Calculated properties

Formula  Space group  Functional  Remark  Result
NbWCo6  P-6m2  DFT-PBE  -  cell volume (Z = 1) 93.91 Å³
Ba3Pt2Au4  C2/m, No. 12  DFT (r2SCAN)  -  unit-cell volume (18 atoms) 495.2 Å³
CrIr5  Cmmm, No. 65  DFT (r2SCAN)  -  volume of the conventional unit cell (Z = 2) 167.2 Å³; volume per atom 13.93 Å³
CoCuPd8  Cmmm  DFT-PBEsol  -  cell volume V 278.2 Å³; number of atoms in the cell 20
HgAlBSnO6  R3, No. 146  HSEsol  -  volume of the conventional unit cell (hexagonal axes, Z = 3) 346.7 Å³; volume per atom 11.56 Å³
LiNbPt2  P4/mmm, No. 123  SevenNet-0 (machine-learned potential)  -  volume of the conventional unit cell 61.66 Å³; number of formula units Z 1
WCo2Al  P4/mmm, No. 123  DFT-PBE  -  unit cell volume 50.65 Å³; number of formula units Z 1
Cu4MgO3  Ima2, No. 46  DFT (r2SCAN)  -  volume of the unit cell 703.4 Å³; number of atoms in the cell 64; volume per atom 10.99 Å³
silver aluminum selenide  R-3m, No. 166  DFT-PBEsol  -  volume of the unit cell (hexagonal axes, Z = 3) 271.9 Å³; volume per atom 22.66 Å³
Ni2CuGa  I-4m2, No. 119  DFT (r2SCAN)  -  unit cell volume (8 atoms) 90.93 Å³
Mg4SeTe3  R3m, No. 160  PET-MAD-S 1.6 (machine-learned potential)  -  unit cell volume (hexagonal axes) 762.1 Å³; number of formula units Z 3; volume per atom 31.76 Å³
MoSTe  R3m, No. 160  optB88-vdW  -  cell volume (hexagonal axes) 199.3 Å³; number of atoms in the cell 9
PdV2O6  C2/m  DFT (r2SCAN)  -  cell volume V (18 atoms) 268.1 Å³
Ba26YO26N  P-3m1, No. 164  DFT (r2SCAN)  -  volume of the unit cell (54 atoms) 1138 Å³; volume per atom 21.07 Å³
LaYAl2S6  R32  SevenNet-l3i5 (machine-learned potential)  -  unit-cell volume (hexagonal axes) 609.9 Å³; number of formula units Z 3
CdAlSbTe  R3m, No. 160  r2SCAN+rVV10  -  unit-cell volume (hexagonal axes, 12 atoms) 390.1 Å³; volume per atom 32.51 Å³
Sc2AsSbO8  Cmmm, No. 65  SevenNet-0 (machine-learned potential)  -  unit cell volume (Z = 2) 277.5 Å³
monoclinic Ni4B3  -  DFT (LDA)  -  cell volume (Z = 4) 226.2 Å³; volume per atom 8.079 Å³
Al2TeSe  P4/mmm  DFT-PBEsol  -  conventional cell volume 80.92 Å³; number of formula units Z 1
ScAlN2  R-3m, No. 166  SevenNet-0 (machine-learned potential)  -  cell volume (hexagonal axes) 120.3 Å³; number of formula units Z 3; volume per atom 10.03 Å³
Ba5Sn2As6  Pbam, No. 55  r2SCAN+rVV10  -  unit-cell volume 846.3 Å³; number of formula units Z 2
indium arsenide  Pa-3, No. 205  CHGNet 0.3.0 (machine-learned potential)  -  volume of the conventional unit cell (16 atoms) 432.7 Å³
Ag9In2Bi  P2/m, No. 10  MACE-MPA-0 (machine-learned potential)  doubtful  conventional cell volume 238.1 Å³; number of atoms in the cell 12
In3GaAs3Sb  Pmm2, No. 25  PET-MAD-S 1.6 (machine-learned potential)  -  unit-cell volume (8 atoms) 227.2 Å³; volume per atom 28.40 Å³
MnGaTeO6  C2/c, No. 15  r2SCAN+U  -  conventional cell volume 384.1 Å³; number of atoms in the cell 36
zirconia  P42/nmc, No. 137  r2SCAN0  -  unit cell volume 66.42 Å³; number of atoms in the cell 6
CsKCl2  P4/mmm  PBE+D3+SOC  -  volume of the conventional unit cell 157.5 Å³; number of atoms in the cell 4
Te2SeI2  R-3m, No. 166  optB86b-vdW  -  volume of the conventional unit cell (hexagonal axes, Z = 3) 504.0 Å³
rhombohedral lanthanum aluminate  R-3c, No. 167  MACE-MPA-0 (machine-learned potential)  -  cell volume V (hexagonal axes, Z = 6) 335.2 Å³
SiZrCN  R3m, No. 160  OFR2  -  volume of the unit cell (hexagonal axes, 12 atoms) 123.3 Å³
Ag3Sn  Pm-3m, No. 221  optB88-vdW  -  cell volume V 78.37 Å³; number of formula units Z 1; volume per atom 19.59 Å³
In4NSb3  Amm2, No. 38  DFT (LDA)  -  unit cell volume 447.8 Å³; number of formula units Z 2